When NaGaO2 (R-3m) is calculated with hybrid DFT (HSE06), the net magnetisation is 0.00 μB per formula unit. When MnCo2Pb3 (Cmmm) is calculated with DFT (PBEsol) (remark: another spin order may be lower), the net moment per formula unit is 4.00 μB.